Formula  Symmetry  Case  Functional  Remark  Result  observed
TmRu<sub>2</sub>Ge<sub>2</sub> (thulium ruthenium germanide)  #139  -  r²SCAN  -  electrical resistivity due to phonon scattering at 300 K in the direction of highest conductivity, calculated with r²SCAN 16.46 μΩ cm  -
Ta-Pd-Pt compound Ta<sub>6</sub>PdPt  #200  uniaxially strained by +1.6% along [111]  PBEsol  -  DOS near E<sub>F</sub> (about ±0.2 eV) 1.042 states/eV per atom; elastic strain energy 2.633 meV per atom; longitudinal stress in uniaxial tension (+) or compression (−) 3.141 GPa  -
C<sub>14</sub>H<sub>11</sub>ClF<sub>3</sub>N  #2  -  HSE06  -  calculated bandgap energy 2.90 eV  -
AgCuHgSiS<sub>4</sub>  #82  point defect v<sub>S</sub>, under the most favorable growth conditions for the defect  r2SCAN with HSE06 band edges  further charges may be stable  formation energy with the Fermi level at midgap 1.27 eV  -
SnH5C2PO3  Cc  holes  r2SCAN + SOC  -  Seebeck coefficient (1e+18 cm⁻³ doping, 300 K) 750 uV/K; Seebeck coefficient (1e+19 cm⁻³ doping, 300 K) 552 uV/K; Seebeck coefficient (1e+20 cm⁻³ doping, 300 K) 354 uV/K; Seebeck coefficient (1e+21 cm⁻³ doping, 300 K) 159 uV/K  -
CoCu4  -  (0001) film, about 10 Å thick ({111} on the underlying cubic axes), with Ag for the outermost Cu  LDA (VWN)  -  DOS near E<sub>F</sub> (about ±0.2 eV) 0.604 states/eV per atom; DOS spin polarization near E<sub>F</sub> -45.21 %; maximum spin magnetic moment on a single atom 1.524 μB  -
dihafnium sulfide  #194  -  r²SCAN  -  ΔH<sub>f</sub> -1.17 eV per atom  -
ordered Sr<sub>0.5</sub>Ca<sub>0.5</sub>Ni<sub>2</sub>Si  #187  -  r²SCAN  -  average volume of strontium atoms by Bader partitioning 19.9 Å^3; average volume of calcium atoms by Bader partitioning 14.3 Å^3; average volume of nickel atoms by Bader partitioning 16.9 Å^3; average volume of silicon atoms by Bader partitioning 19.1 Å^3  -
CmBO3  Pnma  -  r²SCAN  -  Cm 6d orbital occupancy per atom 1.1; center of gravity of occupied Cm 6d states relative to the valence band edge E<sub>v</sub> -4.05 eV; Cm 5f orbital occupancy per atom 7.1; center of gravity of occupied Cm 5f states relative to the valence band edge E<sub>v</sub> -1.38 eV; boron 2p occupation number per atom 1.0; band center ε_2p − E<sub>VBM</sub> of occupied B states -5.38 eV  -
BeO  P42/mnm  -  mBJ  -  calculated bandgap energy 9.30 eV  BeO (P63mc): band gap 10.6 eV
Sc-Hf-Zn compound Sc<sub>4</sub>HfZn<sub>5</sub>  #123  -  r²SCAN  -  modulus of rigidity 50.3 GPa; modulus of elasticity 127 GPa; Poisson coefficient 0.26; theoretical density 6.22 g/cm³; bulk modulus −V(∂P/∂V) 89.5 GPa; universal anisotropy index A^U 1.6  -
Sr<sub>2</sub>PtO<sub>3</sub> (strontium platinum oxide)  #71  p-type carriers  HSE06 + SOC  -  Seebeck coefficient (1e+18 cm⁻³ doping, 900 K) 792 uV/K; Seebeck coefficient (1e+19 cm⁻³ doping, 900 K) 593 uV/K; Seebeck coefficient (1e+20 cm⁻³ doping, 900 K) 394 uV/K; Seebeck coefficient (1e+21 cm⁻³ doping, 900 K) 192 uV/K  -
UH2I2  P-3m1, no. 164  -  r2SCAN+rVV10  -  E<sub>hull</sub> 22 meV per atom; crystal binding energy relative to isolated atoms 3.53 eV per atom; theoretical density 7.79 g/cm³; E<sub>form</sub> (SOC) -0.802 eV per atom  -
Li2CdSn  F-43m  -  HISS  -  Hill shear modulus 29.43 GPa; Hill Young's modulus E<sub>H</sub> 72.20 GPa; c<sub>11</sub> 60.24 GPa; c<sub>12</sub> 35.95 GPa; c<sub>44</sub> 52.43 GPa; Poisson's ratio (Voigt–Reuss–Hill average) 0.227  -
SrPb(CN<sub>2</sub>)Cl<sub>2</sub>  #8  -  r²SCAN  -  electron effective mass m* 0.97 m_0  -
gallium vanadate  #82  -  GAM  -  electron effective mass m* 1.88 m_0  -
Cs2KScF6  Fm-3m  -  r2SCAN shifted to the HSE06 gap  -  lowest photon energy with direct absorption coefficient α<sub>dir</sub> ≥ 10 μm⁻¹ 9.36 eV; direct absorption coefficient at 589 nm 0.00 per μm; photovoltaic efficiency limit of a 0.5 μm film from direct optical transitions 0.0 %  -
Fr<sub>3</sub>Al<sub>2</sub>H<sub>9</sub> (francium aluminum hydride)  #194  -  r²SCAN  -  average volume of francium atoms by Bader partitioning 42.4 Å^3; average volume of aluminum atoms by Bader partitioning 4.7 Å^3; average volume of hydrogen atoms by Bader partitioning 13.5 Å^3  -
TiMo<sub>2</sub>TaSi<sub>4</sub> (titanium molybdenum tantalum silicide)  #25  uniaxially strained by +3% along [010]  HSE06  -  mean atomic volume 14.8 Å³ per atom  -
Ac<sub>2</sub>NiRhO<sub>6</sub> (actinium nickel rhodium oxide)  #14  -  r2SCAN+U  -  calculated bandgap energy 0.26 eV  -
ordered Mg<sub>0.2</sub>Zn<sub>0.8</sub>S<sub>0.8</sub>Te<sub>0.2</sub>  #160  (11-20) surface plane, 3.9-Å-thick slab  r²SCAN  -  surface electron affinity (EA) 2.83 eV  -
C<sub>4</sub>H<sub>12</sub>Cl<sub>4</sub>FeP  #186  -  r2SCAN+rVV10  -  E<sub>hull</sub> 0.0 meV per atom; crystal binding energy relative to isolated atoms 3.81 eV per atom; theoretical density 1.64 g/cm³  -
SrVO<sub>3</sub> (strontium vanadium oxide)  #11  -  r2SCAN+U  -  Pugh's ratio B/G 2.03; longitudinal speed of sound 5.87 km/s; transverse sound velocity 3.20 km/s; average sound velocity 3.57 km/s; Debye temperature T<sub>D</sub> 430 K; amorphous limit of the lattice thermal conductivity 1.1 W m⁻¹ K⁻¹  -
Y<sub>7</sub>RuI<sub>12</sub> (yttrium ruthenium iodide)  #148  -  r2SCAN+rVV10  -  magnetic moment 0.05 μ_B/atom  -
RbPbCuS<sub>2</sub> (rubidium lead copper sulfide)  #13  -  r2SCAN+rVV10  -  electron effective mass m<sub>e</sub>* along the b direction 0.29 m_0; electron effective mass along the c axis 0.30 m_0; electron effective mass m* parallel to the reciprocal axis a* 2.1 m_0  -
BiPtAlSe4  Cmc2_1, no. 36  -  r2SCAN+rVV10  -  theoretical density 7.11 g/cm³; energy relative to the most stable decomposition products 33 meV per atom; crystal binding energy relative to isolated atoms 3.93 eV per atom  -
ordered LaNi<sub>2</sub>In<sub>0.5</sub>Ga<sub>1.5</sub>  #115  point defect Ga<sub>Ni</sub><sup>×</sup> (site 2 of 3), 30-atom cell, μ<sub>i</sub> = μ<sub>i</sub>(pure element)  MS1  doubtful: it includes the strain energy of another functional's geometry  ΔE<sub>f</sub> -0.20 eV  -
Ag2GaAlO4  I-4  at 300 K  r²SCAN  -  phonon frequency at which cumulative κ<sub>lat</sub> reaches 50% of the total 58 cm^-1; phonon frequency at which cumulative κ<sub>lat</sub> reaches 90% of the total 262 cm^-1  -
Zn<sub>2</sub>Co<sub>3</sub>O<sub>8</sub> (zinc cobalt oxide)  #186  -  r2SCAN+U shifted to the HSE06 gap  -  refractive index perpendicular to the c axis at 589 nm 3.49; n (E ∥ c, λ = 589 nm) 2.91  -
Sr<sub>3</sub>Ga<sub>2</sub>As<sub>4</sub> (strontium gallium arsenide)  #15  -  r2SCAN+rVV10 and r2SCAN  -  Fröhlich polaron constant α of conduction electrons 0.746; conduction-band polaron binding energy 17 meV; effective mass of the electron polaron 0.39 m_0; dimensionless Fröhlich hole–phonon coupling constant 0.695; hole-polaron binding energy E<sub>b</sub> 16 meV; hole polaron effective mass 0.32 m_0  -
Hf<sub>2</sub>ZrNiPd<sub>3</sub>As<sub>4</sub>  #6  -  HSE06 + SOC  -  intrinsic S at T = 300 K (DOS scattering model) 5 uV/K; intrinsic S at T = 600 K (DOS scattering model) 3 uV/K; intrinsic S at T = 900 K (DOS scattering model) 2 uV/K  -
SmMnO3  Pnma  -  r2SCAN+U  -  average net Bader charge per Sm atom 2.20 e; average net Bader charge per Mn atom 1.79 e; average net Bader charge per O atom -1.33 e  -